Computed values

LiCu<sub>2</sub> (space group P6/mmm, no. 191) by PBE+D3(BJ) → cell volume 36.31 Å³, number of atoms in the cell 3, volume per atom 12.10 Å³
Sc3AlC4 (space group Immm) by DFT (PBEsol) → cell volume (Z = 2) 181.1 Å³
ThIrI (space group P-3m1, no. 164) by r²SCAN+rVV10 → cell volume (Z = 2) 183.3 Å³
ordered In<sub>0.75</sub>Ga<sub>0.25</sub>Te (space group I-42m, no. 121) by r²SCAN+rVV10 → cell volume 495.8 Å³, number of atoms in the cell 16
In<sub>5</sub>Ge<sub>4</sub>Se<sub>14</sub> (space group C2/m, no. 12) by r²SCAN+rVV10 → cell volume (Z = 2) 1178 Å³
Ta<sub>2</sub>WO<sub>8</sub> (space group Pma2, no. 28) by r2SCAN meta-GGA → cell volume (44 atoms) 576.4 Å³
Mg2Pd5Hg5Te2 (space group Cmcm) by r2SCAN meta-GGA → cell volume (112 atoms) 2246 Å³
CuAu-ordered GaSb<sub>0.5</sub>As<sub>0.5</sub> by PET-OMat-S (machine-learned potential) → cell volume (4 atoms) 107.5 Å³
TiMo<sub>2</sub>Si<sub>2</sub>C<sub>5</sub> (space group P3m1, no. 156) by r²SCAN+SOC → cell volume (Z = 1) 118.1 Å³
Al$_{2}$GaInS$_{6}$ (space group R3, rhombohedral) by DFT (PBE) → cell volume (hexagonal axes) 573.7 Å³, number of formula units Z 3
AcCuBi<sub>2</sub> (space group P4/nmm, no. 129) by r²SCAN+rVV10 → cell volume (8 atoms) 226.1 Å³
RbTlTe2 (space group I-4) by r2SCAN meta-GGA → cell volume 1207 Å³, number of atoms in the cell 32
Ru5AuGa6 (space group Immm) by r2SCAN meta-GGA → cell volume (Z = 2) 331.8 Å³
BiAsO4 (space group P21/m) by DFT (PBE) → cell volume 189.4 Å³, number of atoms in the cell 12, volume per atom 15.78 Å³
CsTi<sub>3</sub>Bi<sub>5</sub> (space group P6/mmm, no. 191) by rev-vdW-DF2 → cell volume 273.5 Å³, number of atoms in the cell 9
indium oxide chloride (space group Fddd, no. 70) by SevenNet-0+D3(BJ) (machine-learned potential) → cell volume 775.8 Å³, number of atoms in the cell 48
LiSn<sub>3</sub>Te<sub>4</sub> (space group I4/mmm, no. 139) by r²SCAN+rVV10 → cell volume (Z = 2) 473.9 Å³
InGaS2 (space group P-6m2) by PET-OMAD-S+D3(BJ) (machine-learned potential) → cell volume 179.2 Å³, number of atoms in the cell 8
CaNbSi2O7 (space group C2) by r2SCAN meta-GGA → cell volume (Z = 2) 266.6 Å³
Fe<sub>2</sub>Pt<sub>3</sub>Ni<sub>3</sub> (space group P4mm, no. 99) by DFT (PBEsol) → cell volume 100.6 Å³, number of formula units Z 1, volume per atom 12.57 Å³
CdS (space group P63/mmc) by DFT (PBEsol) → cell volume (4 atoms) 80.34 Å³
Nb<sub>2</sub>BiS<sub>6</sub> (space group C2/m, no. 12) by MACE-MPA-0 (machine-learned potential) (remark: doubtful: it relaxed to a cell whose proportions differ from the given one's by over 8%) → cell volume (Z = 2) 439.0 Å³
Cu<sub>3</sub>Zn<sub>2</sub>Pd (space group P-3m1, no. 164) by PET-MAD-S 1.6 (machine-learned potential) → cell volume (Z = 1) 76.10 Å³
lithium indium ditelluride (space group R3m, no. 160) by DFT (PBE) → cell volume (hexagonal axes) 405.8 Å³, number of formula units Z 3